Compound & Space group & Case & Method & Result \\
\hline
intermetallic Ca5Zn3(001) surface & #140 & - & RPBE & DFT (RPBE) adsorption energy for C* 2.59 eV \\
MgHgZn2S4 & I-42m & - & r2SCAN & effective e33 along the optimum direction 0.35 C m⁻²; largest longitudinal piezoelectric modulus d 5.0 pC/N; max. shear d coefficient 10.1 pC/N; abs(dh) 0.0 pC/N; piezoelectric voltage constant g33 maximized over crystal orientation 55.4 mV m/N; maximum k_t² 1.2 % \\
CsRbGeBr4 & #107 & - & r²SCAN+D3(BJ)-ATM & average electron effective mass 0.19 m_0 \\
intermetallic CaPdPb(11-20) surface & #189 & 2 Pb termination above 3 Pd & r2SCAN & work function 3.8 eV \\